{"compound": "Ta4C2SbP", "space_group": "P-6m2", "method": "r²SCAN", "EFG tensor eigenvalue Vzz for P [×10²¹ V/m²]": -0.56, "η of the EFG at P": 0.00}
{"compound": "CrIr3", "space_group": "P63/mmc, no. 194", "method": "r²SCAN", "EFG tensor eigenvalue Vzz for Cr [×10²¹ V/m²]": -0.68, "η of the EFG at Cr": 0.00, "unsigned quadrupole coupling constant (QCC) of Cr [MHz]": 2.47, "frequency of the uppermost Cr NQR line [MHz]": 1.23}
{"compound": "TlNiAsBr6", "space_group": "P312, no. 149", "method": "r2SCAN+U+rVV10", "EFG tensor eigenvalue Vzz for As [×10²¹ V/m²]": 0.115, "η of the EFG at As": 0.00, "unsigned quadrupole coupling constant (QCC) of As [MHz]": 0.865, "frequency of the uppermost As NQR line [MHz]": 0.433, "EFG tensor eigenvalue Vzz for Br [×10²¹ V/m²]": -26.5, "η of the EFG at Br": 0.72}
{"compound": "Rb2TiP2", "space_group": "Ibam, no. 72", "method": "r2SCAN+rVV10", "EFG tensor eigenvalue Vzz for Rb [×10²¹ V/m²]": -3.41, "η of the EFG at Rb": 0.65, "unsigned quadrupole coupling constant (QCC) of Rb [MHz]": 11.0, "frequency of the uppermost Rb NQR line [MHz]": 5.88, "EFG tensor eigenvalue Vzz for Ti [×10²¹ V/m²]": -5.18, "η of the EFG at Ti": 0.03}
{"compound": "KTlMgBr4", "space_group": "P21/m, no. 11", "method": "r2SCAN+rVV10", "EFG tensor eigenvalue Vzz for K [×10²¹ V/m²]": -0.82, "η of the EFG at K": 0.95, "unsigned quadrupole coupling constant (QCC) of K [MHz]": 1.19, "frequency of the uppermost K NQR line [MHz]": 0.680, "EFG tensor eigenvalue Vzz for Tl [×10²¹ V/m²]": -3.77, "η of the EFG at Tl": 0.78}
{"compound": "LaCeAsO2", "space_group": "I4mm, no. 107", "method": "r²SCAN", "EFG tensor eigenvalue Vzz for La [×10²¹ V/m²]": 2.46, "η of the EFG at La": 0.00, "unsigned quadrupole coupling constant (QCC) of La [MHz]": 12.2, "frequency of the uppermost La NQR line [MHz]": 2.62, "EFG tensor eigenvalue Vzz for As [×10²¹ V/m²]": -5.28, "η of the EFG at As": 0.00}
{"compound": "TlNiTeO6", "space_group": "P42nm, no. 102", "method": "r2SCAN+U", "EFG tensor eigenvalue Vzz for Te [×10²¹ V/m²]": 4.90, "η of the EFG at Te": 0.62}
{"compound": "NaTl", "space_group": "P63/mmc, no. 194", "method": "r²SCAN", "EFG tensor eigenvalue Vzz for Na [×10²¹ V/m²]": -0.12, "η of the EFG at Na": 0.00, "unsigned quadrupole coupling constant (QCC) of Na [MHz]": 0.290, "frequency of the uppermost Na NQR line [MHz]": 0.145}
{"compound": "LaZnGa2Al", "space_group": "I-4m2, no. 119", "method": "r²SCAN", "EFG tensor eigenvalue Vzz for La [×10²¹ V/m²]": 5.46, "η of the EFG at La": 0.00, "unsigned quadrupole coupling constant (QCC) of La [MHz]": 27.2, "frequency of the uppermost La NQR line [MHz]": 5.83, "EFG tensor eigenvalue Vzz for Zn [×10²¹ V/m²]": -3.29, "η of the EFG at Zn": 0.00}
{"compound": "Ni2ZnB", "space_group": "C2/m, no. 12", "method": "r²SCAN", "EFG tensor eigenvalue Vzz for Zn [×10²¹ V/m²]": -3.60, "η of the EFG at Zn": 0.08, "unsigned quadrupole coupling constant (QCC) of Zn [MHz]": 10.6, "frequency of the uppermost Zn NQR line [MHz]": 3.19, "EFG tensor eigenvalue Vzz for B [×10²¹ V/m²]": 0.37, "η of the EFG at B": 0.21}
{"compound": "La7As5Te", "space_group": "Cmcm, no. 63", "method": "r2SCAN+rVV10", "EFG tensor eigenvalue Vzz for Te [×10²¹ V/m²]": 5.69, "η of the EFG at Te": 0.52}
{"compound": "AgAl4", "space_group": "I4/m, no. 87", "method": "r²SCAN", "EFG tensor eigenvalue Vzz for Ag [×10²¹ V/m²]": 0.92, "η of the EFG at Ag": 0.00, "EFG tensor eigenvalue Vzz for Al [×10²¹ V/m²]": 0.58, "η of the EFG at Al": 0.75, "unsigned quadrupole coupling constant (QCC) of Al [MHz]": 2.05, "frequency of the uppermost Al NQR line [MHz]": 0.566}
{"compound": "PdPt", "space_group": "Pmmn, no. 59", "method": "r²SCAN", "EFG tensor eigenvalue Vzz for Pd [×10²¹ V/m²]": 0.50, "unsigned quadrupole coupling constant (QCC) of Pd [MHz]": 7.99, "frequency of the uppermost Pd NQR line [MHz]": 2.39}
{"compound": "Rb4IrF10", "space_group": "I4/m, no. 87", "method": "r²SCAN", "EFG tensor eigenvalue Vzz for Rb [×10²¹ V/m²]": -4.21, "η of the EFG at Rb": 0.96, "unsigned quadrupole coupling constant (QCC) of Rb [MHz]": 13.6, "frequency of the uppermost Rb NQR line [MHz]": 7.76}
{"compound": "Y2NiAl3", "space_group": "P63/mmc, no. 194", "method": "r²SCAN", "EFG tensor eigenvalue Vzz for Y [×10²¹ V/m²]": 3.42, "η of the EFG at Y": 0.00, "EFG tensor eigenvalue Vzz for Ni [×10²¹ V/m²]": 0.99, "η of the EFG at Ni": 0.00, "unsigned quadrupole coupling constant (QCC) of Ni [MHz]": 3.88, "frequency of the uppermost Ni NQR line [MHz]": 1.94}
{"compound": "HfMoGa2", "space_group": "Pnma", "method": "r²SCAN", "EFG tensor eigenvalue Vzz for Hf [×10²¹ V/m²]": 17.6, "η of the EFG at Hf": 0.77, "unsigned quadrupole coupling constant (QCC) of Hf [MHz]": 1432, "frequency of the uppermost Hf NQR line [MHz]": 287, "EFG tensor eigenvalue Vzz for Mo [×10²¹ V/m²]": -6.36, "η of the EFG at Mo": 0.62}
{"compound": "CsEuS2", "space_group": "R-3m, no. 166", "method": "r2SCAN+rVV10", "EFG tensor eigenvalue Vzz for Cs [×10²¹ V/m²]": -15.5, "η of the EFG at Cs": 0.00, "unsigned quadrupole coupling constant (QCC) of Cs [MHz]": 1.29, "frequency of the uppermost Cs NQR line [MHz]": 0.276, "EFG tensor eigenvalue Vzz for S [×10²¹ V/m²]": 1.54, "η of the EFG at S": 0.00}
{"compound": "Ca4MgAg3", "space_group": "P4/mmm, no. 123", "method": "r²SCAN", "EFG tensor eigenvalue Vzz for Ca [×10²¹ V/m²]": 0.09, "η of the EFG at Ca": 0.74, "unsigned quadrupole coupling constant (QCC) of Ca [MHz]": 0.089, "frequency of the uppermost Ca NQR line [MHz]": 0.018, "EFG tensor eigenvalue Vzz for Mg [×10²¹ V/m²]": -0.15, "η of the EFG at Mg": 0.00}
{"compound": "Bi2FeGaO6", "space_group": "P21/c, no. 14", "method": "r2SCAN+U", "EFG tensor eigenvalue Vzz for Ga [×10²¹ V/m²]": 0.40, "η of the EFG at Ga": 0.91, "unsigned quadrupole coupling constant (QCC) of Ga [MHz]": 1.66, "frequency of the uppermost Ga NQR line [MHz]": 0.937}
{"compound": "AgIn4Bi", "space_group": "C2/m, no. 12", "method": "r²SCAN", "EFG tensor eigenvalue Vzz for Ag [×10²¹ V/m²]": 5.59, "η of the EFG at Ag": 0.23, "EFG tensor eigenvalue Vzz for Bi [×10²¹ V/m²]": 12.8, "η of the EFG at Bi": 0.93, "unsigned quadrupole coupling constant (QCC) of Bi [MHz]": 130, "frequency of the uppermost Bi NQR line [MHz]": 20.1}
{"compound": "CaCoBN", "space_group": "P4/nmm, no. 129", "method": "r²SCAN", "EFG tensor eigenvalue Vzz for Ca [×10²¹ V/m²]": 2.19, "η of the EFG at Ca": 0.00, "unsigned quadrupole coupling constant (QCC) of Ca [MHz]": 2.16, "frequency of the uppermost Ca NQR line [MHz]": 0.462, "EFG tensor eigenvalue Vzz for Co [×10²¹ V/m²]": -3.55, "η of the EFG at Co": 0.00}
{"compound": "Y3MgAg4", "space_group": "P4/mmm", "method": "r²SCAN", "EFG tensor eigenvalue Vzz for Mg [×10²¹ V/m²]": 0.28, "η of the EFG at Mg": 0.00, "unsigned quadrupole coupling constant (QCC) of Mg [MHz]": 1.35, "frequency of the uppermost Mg NQR line [MHz]": 0.405, "EFG tensor eigenvalue Vzz for Ag [×10²¹ V/m²]": 1.69, "η of the EFG at Ag": 0.55}
{"compound": "Hg3BrF", "space_group": "Imm2, no. 44", "method": "r2SCAN+rVV10", "EFG tensor eigenvalue Vzz for Br [×10²¹ V/m²]": -10.2, "η of the EFG at Br": 0.19, "unsigned quadrupole coupling constant (QCC) of Br [MHz]": 76.5, "frequency of the uppermost Br NQR line [MHz]": 38.5, "EFG tensor eigenvalue Vzz for F [×10²¹ V/m²]": -3.88, "η of the EFG at F": 0.88}
{"compound": "LaScMgSn2", "space_group": "I-4m2", "method": "r²SCAN", "EFG tensor eigenvalue Vzz for La [×10²¹ V/m²]": -0.55, "η of the EFG at La": 0.00, "unsigned quadrupole coupling constant (QCC) of La [MHz]": 2.75, "frequency of the uppermost La NQR line [MHz]": 0.589, "EFG tensor eigenvalue Vzz for Sc [×10²¹ V/m²]": -1.49, "η of the EFG at Sc": 0.00}
{"compound": "Sc5BiSb4", "space_group": "Immm, no. 71", "method": "r2SCAN+rVV10", "EFG tensor eigenvalue Vzz for Bi [×10²¹ V/m²]": -3.45, "η of the EFG at Bi": 0.20, "unsigned quadrupole coupling constant (QCC) of Bi [MHz]": 35.2, "frequency of the uppermost Bi NQR line [MHz]": 5.85}
{"compound": "Rb2WO4", "space_group": "C2/m, no. 12", "method": "r²SCAN", "EFG tensor eigenvalue Vzz for W [×10²¹ V/m²]": -6.26, "η of the EFG at W": 0.66}
{"compound": "FeRh5Al4", "space_group": "P4/mmm, no. 123", "method": "r²SCAN", "EFG tensor eigenvalue Vzz for Fe [×10²¹ V/m²]": 0.25, "η of the EFG at Fe": 0.00}
{"compound": "Cu3Nb2O8", "space_group": "P-1, no. 2", "method": "r²SCAN", "EFG tensor eigenvalue Vzz for Nb [×10²¹ V/m²]": 8.55, "η of the EFG at Nb": 0.40, "unsigned quadrupole coupling constant (QCC) of Nb [MHz]": 66.1, "frequency of the uppermost Nb NQR line [MHz]": 10.9}
{"compound": "YbSc2Bi", "space_group": "Cmcm, no. 63", "method": "r2SCAN+rVV10", "EFG tensor eigenvalue Vzz for Bi [×10²¹ V/m²]": 4.09, "η of the EFG at Bi": 0.07, "unsigned quadrupole coupling constant (QCC) of Bi [MHz]": 41.7, "frequency of the uppermost Bi NQR line [MHz]": 6.95}
{"compound": "CsCdAlF6", "space_group": "Imma, no. 74", "method": "r²SCAN", "EFG tensor eigenvalue Vzz for Al [×10²¹ V/m²]": 1.48, "η of the EFG at Al": 0.05, "unsigned quadrupole coupling constant (QCC) of Al [MHz]": 5.24, "frequency of the uppermost Al NQR line [MHz]": 1.57}
{"compound": "ScZrAg", "space_group": "C2/m, no. 12", "method": "r²SCAN", "EFG tensor eigenvalue Vzz for Sc [×10²¹ V/m²]": -1.60, "η of the EFG at Sc": 0.66, "unsigned quadrupole coupling constant (QCC) of Sc [MHz]": 8.52, "frequency of the uppermost Sc NQR line [MHz]": 1.74, "EFG tensor eigenvalue Vzz for Zr [×10²¹ V/m²]": 8.58, "η of the EFG at Zr": 0.01}
{"compound": "Zr2Sn3", "space_group": "C2/m, no. 12", "method": "r²SCAN", "EFG tensor eigenvalue Vzz for Zr [×10²¹ V/m²]": -4.73, "η of the EFG at Zr": 0.31, "unsigned quadrupole coupling constant (QCC) of Zr [MHz]": 20.1, "frequency of the uppermost Zr NQR line [MHz]": 5.93}